Computed values

monoclinic Y3U2Ru4 in C2/m by r²SCAN => cell volume V 398.3 Å³, number of formula units Z 2
rhombohedral CaLu2HfO6 in R3 by HSE => cell volume V (hexagonal axes, 30 atoms) 405.0 Å³
monoclinic K2SrZrSe4 in P2/m by r2SCAN+rVV10 => cell volume V (8 atoms) 231.5 Å³
tetragonal Ti3Nb2 in I4/mmm by r²SCAN => cell volume V 174.0 Å³, number of atoms in the cell 10
ScMgPt2 in P4/mmm by r2SCAN+rVV10 => cell volume V (4 atoms) 65.72 Å³, volume per atom 16.43 Å³
tetragonal Ca2BeSi2O7 in P-421m by r2SCAN+rVV10 => cell volume V (24 atoms) 271.2 Å³
monoclinic Hg2Zn3S3Te2 in Cm by PET-OMat-S (machine-learned potential) => cell volume V 522.0 Å³, number of formula units Z 2
tetragonal Rb2KTcO4 in I-4 by r2SCAN+D3(BJ) => cell volume V 314.0 Å³, number of formula units Z 2
rhombohedral AlP in R-3m by GGA-PBE => cell volume V (hexagonal axes, 12 atoms) 257.5 Å³, volume per atom 21.46 Å³
tetragonal Zn2SeTe in P4/mmm by GGA-PBEsol => cell volume V 82.21 Å³, number of formula units Z 1, volume per atom 20.55 Å³
hexagonal ScTi2Zn6 in P6/mmm by r2SCAN+rVV10 => cell volume V (Z = 1) 138.3 Å³
tetragonal Au4TiS4 in I-42m by GGA-PBEsol => cell volume V (Z = 2) 375.6 Å³
rhombohedral Sr3SeO6 in R-3 by TM => cell volume V (hexagonal axes, 30 atoms) 417.9 Å³, volume per atom 13.93 Å³
monoclinic Y2FeC2 in C2/m by r²SCAN => cell volume V 317.6 Å³, number of atoms in the cell 20
orthorhombic SiGe in Amm2 by Tersoff (force field) => cell volume V 340.4 Å³, number of formula units Z 8
monoclinic GaVO4 in C2/m by GGA-PBEsol => cell volume V 271.7 Å³, number of formula units Z 4
spinel Sn3N4 in Fd-3m by r2SCAN0 => cell volume V (56 atoms) 717.4 Å³
trigonal Ti4Tl2C3 in P-3m1 by r²SCAN => cell volume V 127.4 Å³, number of formula units Z 1
tetragonal Ag2NiCu in P4/mmm by r2SCAN+rVV10 => cell volume V 55.27 Å³, number of formula units Z 1
rhombohedral LiAlSe2 in R-3m by GGA-PBEsol => cell volume V (hexagonal axes, Z = 3) 221.1 Å³
Rb2HfO3 in P63/mcm by GGA-PBE => cell volume V 220.6 Å³, number of formula units Z 2, volume per atom 18.38 Å³
orthorhombic Hf4TeS in Amm2 by SevenNet-l3i5 (machine-learned potential) => cell volume V (12 atoms) 257.9 Å³
tetragonal GeSnO4 in P-4m2 by GGA-PBEsol => cell volume V (6 atoms) 63.86 Å³
monoclinic C10H8As3O6V in C2 by rVV10 => cell volume V (56 atoms) 728.2 Å³